* In7 Te10 (space group R32), temperature: 300, grain: 50: Boltzmann equation in PBEsol mean lattice thermal conductivity at 300 K by the Boltzmann equation in PBEsol 0.29 W/(m K), lattice thermal conductivity in its worst direction at 300 K by the Boltzmann equation in PBEsol 0.25 W/(m K), ratio of the best direction's lattice thermal conductivity to the worst's at 300 K by the Boltzmann equation in PBEsol 1.50, mean width of the phonons, as a share of their frequency, at 300 K by the Boltzmann equation in PBEsol 4.30 %, share of the lattice thermal conductivity that is tunnelling between modes at 300 K by the Boltzmann equation in PBEsol 34.00 %, mean lattice thermal conductivity in grains of 50 nm at 300 K by the Boltzmann equation in PBEsol 0.21 W/(m K)